DFT results

Crystal  Symmetry  Functional  Energy at which direct absorption first reaches 1 per micrometre [eV]  Calculated absorption threshold measured from the band-gap energy [eV]  Energy at which direct absorption first reaches 10 per micrometre [eV]  Direct optical absorption coefficient α at λ = 589 nm [per μm]  Ideal solar conversion efficiency of a 0.5 micron thick PV cell without phonon-assisted absorption [%]
C4H8O2S2  No. 14  r²SCAN+rVV10 shifted to the HSE06 gap  5.94  0.24  6.26  0.00  0.0
MgP4O11  No. 64  r²SCAN shifted to the HSE06 gap  8.30  0.99  9.25  0.00  0.0
SnMnGeCl6  No. 163  r²SCAN+U+rVV10 shifted to the HSE06 gap  3.35  0.07  3.86  0.00  2.0
PbRbBr2Cl  No. 140  r²SCAN+rVV10 shifted to the HSE06 gap  2.91  0.09  3.55  0.00  5.7
RbZnBP2O8  P-1  r²SCAN shifted to the HSE06 gap  7.49  0.50  8.35  0.00  0.0
KCu3O(SO4)2Cl  Pnma  r²SCAN shifted to the HSE06 gap  3.69  0.07  3.87  0.00  0.6
Mg2BaCs3H9  No. 164  r²SCAN shifted to the HSE06 gap  3.89  0.34  4.35  0.00  0.5
RbFeSe2O8  No. 150  r²SCAN+U shifted to the HSE06 gap  3.69  0.10  4.23  0.00  0.6
C7H6ClNO5  P21  r²SCAN+rVV10 shifted to the HSE06 gap  4.98  0.06  5.05  0.00  0.0
(NH3OH)2TiF6·2H2O  No. 14  r²SCAN+U+rVV10 shifted to the HSE06 gap  5.96  0.10  7.36  0.00  0.0
BiPbO2I  No. 63  r²SCAN shifted to the HSE06 gap  3.42  0.59  3.75  0.00  1.3
AlCa2O3Cl  No. 129  r²SCAN+rVV10 shifted to the HSE06 gap  7.04  1.37  7.44  0.00  0.0
PaLi2SbO6  No. 148  r²SCAN shifted to the HSE06 gap  5.29  0.44  5.81  0.00  0.0
Mg2CaSe3  No. 71  r²SCAN shifted to the HSE06 gap  3.23  0.12  4.35  0.00  2.6
Mn2NbO7P  No. 8  r²SCAN+U shifted to the HSE06 gap  4.13  0.11  4.17  0.00  0.0
C10H13BiI2O2  No. 15  r²SCAN shifted to the HSE06 gap + spin-orbit coupling  3.11  0.02  3.12  0.00  3.3
BiPbF5  No. 1  r²SCAN shifted to the HSE06 gap  5.97  0.23  6.39  0.00  0.0
Pb2SrBr6  No. 12  r²SCAN+rVV10 shifted to the HSE06 gap  4.11  0.19  4.64  0.00  0.0
KBe2B3O7  No. 31  r²SCAN shifted to the HSE06 gap  7.11  0.39  8.60  0.00  0.0
Al2TeO6  Pnnm  r²SCAN shifted to the HSE06 gap  5.52  0.50  6.14  0.00  0.0
Li2IBr·2H2O  No. 25  r²SCAN+rVV10 shifted to the HSE06 gap  5.25  0.25  6.05  0.00  0.0
Mo2ZrO8  No. 164  r²SCAN+rVV10 shifted to the HSE06 gap  4.72  0.10  5.06  0.00  0.0
Zn3BeS4  I-42m  r²SCAN shifted to the HSE06 gap  4.04  0.04  4.98  0.00  0.0
natisite-type TiLi2GeO5  -  r²SCAN shifted to the HSE06 gap  6.03  0.48  6.50  0.00  0.0
Cu2BaP2S6  No. 2  r²SCAN shifted to the HSE06 gap  3.29  0.33  3.72  0.00  2.3
ThCs2F6  No. 71  r²SCAN shifted to the HSE06 gap  9.00  0.47  9.27  0.00  0.0
LaKSiSe4  No. 4  r²SCAN+rVV10 shifted to the HSE06 gap  3.33  0.34  3.77  0.00  2.2
C7H9BO3  No. 14  r²SCAN+rVV10 shifted to the HSE06 gap  4.62  0.00  4.65  0.00  0.0
Ra5SrO6  C2/m  r²SCAN shifted to the HSE06 gap  3.62  0.37  4.67  0.00  0.8
Rb3NaW2O8  P-3m1  r²SCAN shifted to the HSE06 gap  6.70  0.21  6.78  0.00  0.0
AcLiOI2  No. 129  r²SCAN shifted to the HSE06 gap + spin-orbit coupling  4.79  0.85  5.24  0.00  0.0
ZrAgTlF6  No. 149  r²SCAN shifted to the HSE06 gap  5.94  0.56  6.66  0.00  0.0